First-principles data

Hf1 Mg14 Zn1 (space group P-6m2) / DFT (r2SCAN) / volume of the unit cell (Z = 1): 347.8 Å³
Nb1 S6 Sn2 (space group R-3) / rVV10 / volume of the unit cell (hexagonal axes, 27 atoms): 624.6 Å³
N1 V6 (space group P-31m) / DFT (PBEsol) / volume of the unit cell: 85.00 Å³ / number of formula units Z: 1 / volume per atom: 12.14 Å³
gallium(II) telluride (space group R3m) / optB88-vdW / volume of the unit cell (hexagonal axes): 382.4 Å³ / number of atoms in the cell: 12
Cu3 Ni4 Sn7 (space group P3m1) / MACE-MPA-0 (machine-learned potential) / volume of the unit cell (14 atoms): 287.1 Å³ / volume per atom: 20.50 Å³
Ga3 Y2 (space group Cmcm) / DFT (r2SCAN) / volume of the unit cell (20 atoms): 442.4 Å³
Cu5 Gd3 (space group Cmcm) / DFT (r2SCAN) / volume of the unit cell: 622.1 Å³ / number of formula units Z: 4
S4 Se13 Te3 Ti3 W4 Zr3 (space group P3) / DFT (r2SCAN) / volume of the unit cell: 746.7 Å³ / number of atoms in the cell: 30 / volume per atom: 24.89 Å³
LiBrF4 (space group P-1) / DFT (r2SCAN) / volume of the unit cell: 183.6 Å³ / number of formula units Z: 2 / volume per atom: 15.30 Å³
O4 Ti1 Zr1 (space group R-3m) / MACE-MPA-0+D3(BJ) (machine-learned potential) / volume of the unit cell (hexagonal axes): 184.5 Å³ / number of formula units Z: 3 / volume per atom: 10.25 Å³
Cs1 Cu1 O8 S2 (space group P-1) / DFT (r2SCAN) / volume of the unit cell: 181.4 Å³ / number of atoms in the cell: 12 / volume per atom: 15.12 Å³
B2 MgLi (space group Pm-3m) / revPBE / volume of the unit cell: 41.81 Å³ / number of atoms in the cell: 2
C2 Cl1 F1 La2 N4 (space group Pm) / DFT (r2SCAN) / volume of the unit cell: 152.8 Å³ / number of formula units Z: 1 / volume per atom: 15.28 Å³
Ag2 Ge1 Hg1 Se1 Te3 (space group Cm) / DFT (PBEsol) / volume of the unit cell: 475.9 Å³ / number of atoms in the cell: 16 / volume per atom: 29.74 Å³
As4 Ge1 Si1 Sn2 (space group I-42m) / DFT (PBEsol) (remark: doubtful: it relaxed to a cell whose proportions differ from the given one's by over 8%) / volume of the unit cell: 387.6 Å³ / number of formula units Z: 2
In4AlAs5 (space group I-4m2) / hybrid DFT (HSE06) / volume of the unit cell: 545.4 Å³ / number of formula units Z: 2
Ti3MoCo8 (space group R3m) / DFT (PBEsol) / volume of the unit cell (hexagonal axes, 36 atoms): 419.4 Å³ / volume per atom: 11.65 Å³
Ga1 Y2 Zn1 (space group Amm2) / DFT (r2SCAN) / volume of the unit cell (Z = 2): 189.1 Å³ / volume per atom: 23.63 Å³
Ba1 Ca1 Pd4 Sb4 (space group I4/mmm) / PET-OMAD-S (machine-learned potential) / volume of the unit cell: 468.9 Å³ / number of formula units Z: 2
O1 Te2 Ti2 (space group I4/mmm) / r2SCAN+D4 / volume of the unit cell (10 atoms): 226.8 Å³
Mo1 Rb2 Se4 (space group Pnma) / r2SCAN+rVV10 / volume of the unit cell (28 atoms): 914.2 Å³
Hg6 S2 Se1 Te3 (space group P1) / DFT (PBEsol) / volume of the unit cell: 362.9 Å³ / number of formula units Z: 1
Co1 Fe1 Pt1 Ti1 (space group P4mm) / SevenNet-0 (machine-learned potential) / volume of the unit cell (Z = 1): 53.21 Å³
AgCSO3F3 (space group R-3) / r2SCAN+D4 / volume of the unit cell (hexagonal axes, Z = 6): 763.6 Å³
KScO2 (space group P63/mmc) / DFT (r2SCAN) / volume of the unit cell (Z = 2): 109.0 Å³ / volume per atom: 13.63 Å³
Co3 Fe2 Ni2 Pt1 (space group Pmm2) / hybrid DFT (HSE06) (remark: doubtful: it relaxed to a cell whose proportions differ from the given one's by over 8%) / volume of the unit cell: 99.24 Å³ / number of atoms in the cell: 8
Al1 In1 Rh2 (space group P4/mmm) / DFT (r2SCAN) / volume of the unit cell: 59.40 Å³ / number of formula units Z: 1
Be3Zn4S5Se2 (space group R3m) / hybrid DFT (HSE06) / volume of the unit cell (hexagonal axes, Z = 3): 773.3 Å³ / volume per atom: 18.41 Å³
Ge3 Mo1 Si1 W1 (space group Cm) / MACE-MPA-0 (machine-learned potential) / volume of the unit cell: 180.0 Å³ / number of formula units Z: 2
wurtzite zinc(II) sulfide (space group P63mc) / hybrid DFT (HSE06) / volume of the unit cell: 79.93 Å³ / number of formula units Z: 2
Bi1 Li1 Pd1 (space group P63/mmc) / r2SCAN+rVV10 / volume of the unit cell (6 atoms): 114.7 Å³
Co1 Ir5 (space group P4/nmm) / DFT (r2SCAN) / volume of the unit cell: 165.5 Å³ / number of atoms in the cell: 12 / volume per atom: 13.79 Å³